Computed values

PBEsol+DMFT predicts that LaRu2AsP (space group I4mm) has a Sommerfeld parameter γ of 5.955 mJ/(mol K²). PBEsol+DMFT predicts that V$_6$CO$_2$ (space group P$\bar{3}$1m, #162) has a Sommerfeld parameter γ of 25.200 mJ/(mol K²). PBEsol+DMFT predicts that AlTi (space group Cmme) has a Sommerfeld parameter γ of 5.362 mJ/(mol K²). PBEsol+DMFT gives V$_8$NiPd (space group Cmmm, #65) a Sommerfeld parameter γ of 37.27 mJ/(mol K²). PBEsol+DMFT gives Ti$_2$TaMoCo$_{12}$ (space group Fmm2, #42) a Sommerfeld parameter γ of 79.01 mJ/(mol K²). PBEsol+DMFT gives ZnPtNi2N (space group P4/mmm) a Sommerfeld parameter γ of 10.625 mJ/(mol K²). PBEsol+DMFT gives NiTeBr (space group R3m, #160) (keeping the RhTeBr lattice) a Sommerfeld parameter γ of 7.827 mJ/(mol K²). PBEsol+DMFT gives Mo2CrNiN (space group P4/mmm) a Sommerfeld parameter γ of 16.990 mJ/(mol K²). PBEsol+DMFT gives Zn$_3$Pt$_6$CoNi$_2$ (space group C2/m, #12) (keeping the Mg$_3$Pt$_6$CoNi$_2$ lattice) a Sommerfeld parameter γ of 210.2 mJ/(mol K²). PBEsol+DMFT gives WIr$_2$Co (space group Amm2, #38) a Sommerfeld parameter γ of 11.240 mJ/(mol K²). PBEsol+DMFT predicts that MoAl$_2$ (space group P4/mmm, #123) has a Sommerfeld parameter γ of 4.362 mJ/(mol K²). PBEsol+DMFT predicts that the (100) surface of CaIrNiP2 (space group I-4m2) (5.9 Å film) has a Sommerfeld parameter γ of 7.520 mJ/(mol K²). PBEsol+DMFT predicts that IrRhAu4Zn10 (space group Cmmm) has a Sommerfeld parameter γ of 9.70 mJ/(mol K²). PBEsol+DMFT gives SrTiNiAs$_2$ (space group F222, #22) a Sommerfeld parameter γ of 2.055 mJ/(mol K²). PBEsol+DMFT gives Rh$_8$Sn (space group I4/mmm, #139) a Sommerfeld parameter γ of 50.679 mJ/(mol K²). PBEsol+DMFT predicts that a (101)-oriented surface of TiNb$_2$B$_2$ (space group P4/mbm, #127) (slab thickness = 11.5 Å) has a Sommerfeld parameter γ of 9.730 mJ/(mol K²).